1. KPrTe4 (space group P4/nbm): DFT-HSE06 (remark: 4f levels left out) theoretical min. direct gap 1.57 eV, theoretical E_gap with SO coupling 0.74 eV, theoretical minimum vertical band gap in the presence of SOC 1.50 eV
2. CuTlPS₃ (space group P2₁/c): DFT-r2SCAN theoretical min. direct gap 2.39 eV, theoretical E_gap with SO coupling 2.02 eV